First-principles data

BaPtS₆ [P1̄] | r2SCAN+rVV10 (remark: has imaginary modes) | phonon ω_min (imaginary modes negative): -14 cm-1 | maximum phonon frequency: 507 cm-1 | highest LO phonon frequency at Γ: 504 cm-1
Co₂As (dicobalt arsenide) [Fm3̄m] | DFT (r2SCAN) | density of states at the Fermi level: 0.51 per eV per atom
Hf₁₂O₂₃ [P1] | DFT (r2SCAN) | ΔEf: -3.72 eV per atom
LiMg₄V₃O₁₂ [I4̄2d] | r2SCAN shifted to the HSE06 gap | n(0): 1.96 | electronic part of the relative permittivity (εel): 3.84 | optical constant n at 589 nm: 2.01 | long-wavelength refractive-index anisotropy: 0.070 | Δn(589 nm): 0.077 | Abbe number: 27
CuZrNS [R3̄m] | DFT (r2SCAN) | crystallographic density Dx: 5.85 g/cm3 | E_hull (compound itself excluded from the hull): 43 meV per atom | cohesive energy: 5.61 eV per atom
descloizite (lead zinc vanadate hydroxide) | DFT (r2SCAN) (remark: has imaginary modes) | electronic part of the relative permittivity (εel): 4.59 | index of refraction: 2.14 | linear birefringence: 0.091 | normal-incidence reflectance below the band gap: 0.132 | electronic polarizability αe: 14.1 Å³ per formula unit | max. polar LO freq.: 3428 cm-1; vs experimental value: size of the birefringence 0.165 (descloizite)
Ni₉ZnSi₂ [P4/mmm] | DFT (r2SCAN) | density of states at the Fermi level: 0.60 per eV per atom
Zr2Se3 [C2/c] | DFT (r2SCAN) | density of states at the Fermi level: 0.45 per eV per atom